DFT results

Crystal, Functional, Remark, Allen-Feldman thermal conductivity at 300 K [W/(m K)], Thermal diffusivity at 300 K [mm²/s]
"non-crystalline germanium-antimony-sulfur (21 at.% Ge, 29 at.% Sb and 50 at.% S)", r2SCAN+rVV10, a learned potential made the glass; this method failed its lab check; its conductivities tend to be low, 0.170, 0.120
"non-crystalline arsenic-antimony-selenium (19 at.% As, 31 at.% Sb and 50 at.% Se)", r2SCAN+rVV10, a learned potential made the glass; this method failed its lab check; its conductivities tend to be low, 0.159, 0.120
non-crystalline (Hf0.73Ti0.27)O2, r2SCAN+rVV10, a learned potential made the glass; this method failed its lab check; its conductivities tend to be low, 0.895, 0.343
non-crystalline (La0.84Al0.16)2O3, r2SCAN+rVV10, a learned potential made the glass; this method failed its lab check; its conductivities tend to be low, 0.707, 0.341